First-principles data

ordered Hf₀.₂₅Ti₀.₇₅O₂ (P-4m2), [110]–[001] shear strain: +4.5%
functional: DFT-PBE
remark: doubtful: the cells may differ in a second way, such as a distortion that only some of them made, so their differences needn't come from the stated change
energy relative to the unstrained cell: 2.632 meV/atom

low cristobalite (SiO₂), -1% [001] uniaxial strain
functional: non-SCC DFTB (tight binding)
energy relative to the unstrained cell: 0.152 meV/atom
uniaxial stress, positive in tension: -0.363 GPa

ordered Cd₀.₅Zn₀.₅S (P-4m2), under biaxial strain of +2.4% in the (001) plane, other dimensions fixed
functional: PBE+D3(BJ)
energy relative to the unstrained cell: 10.65 meV/atom
mean in-plane stress, positive in tension: 3.005 GPa

gray tin (Sn), under biaxial strain of -1.5% in the (001) plane
functional: GFN1-xTB (tight binding)
energy relative to the unstrained cell: 2.732 meV/atom
mean in-plane stress, positive in tension: -0.871 GPa

tetragonal HfH₂, under biaxial strain of +1.6% in the (001) plane, other dimensions fixed
functional: PET-MAD-S 1.6 (machine-learned potential)
remark: doubtful: it relaxed to a cell whose proportions differ from the given one's by over 8%
energy relative to the unstrained cell: 3.701 meV/atom
mean in-plane stress, positive in tension: 4.200 GPa

zinc blende ZnS, ε = -2.4% along [111], all other strain components zero
functional: PET-OMAD-S (machine-learned potential)
energy relative to the unstrained cell: 4.879 meV/atom
uniaxial stress, positive in tension: -3.431 GPa

Pd (Fm-3m), under biaxial strain of -2% in the (001) plane
functional: PET-OMat-S (machine-learned potential)
energy relative to the unstrained cell: 3.399 meV/atom
mean in-plane stress, positive in tension: -1.884 GPa

rhombohedral LaAlO₃ (R-3c), under biaxial strain of -0.5% in the (0001) plane
functional: PBE+D3(BJ)
energy relative to the unstrained cell: 0.711 meV/atom
mean in-plane stress, positive in tension: -2.133 GPa

NbGa3 (I4/mmm), +1.5% biaxial strain in the (001) plane, other dimensions held
functional: DFT-r2SCAN
energy relative to the unstrained cell: 7.718 meV/atom
mean in-plane stress, positive in tension: 5.042 GPa

AlSb (F-43m), +3.6% shear strain between [001] and [110]
functional: MACE-MPA-0 (machine-learned potential)
energy relative to the unstrained cell: 3.914 meV/atom
shear stress: 1.161 GPa

Ba₂CuO₂Cl (R-3m), ε = +1.5% along [0001], all other strain components zero
functional: PET-MAD-S 1.6 (machine-learned potential)
energy relative to the unstrained cell: 1.070 meV/atom
uniaxial stress, positive in tension: 0.922 GPa

TiSiC₂ (P-4m2), under biaxial strain of +1% in the (110) plane
functional: PET-OMat-S (machine-learned potential)
energy relative to the unstrained cell: 1.493 meV/atom
mean in-plane stress, positive in tension: 1.831 GPa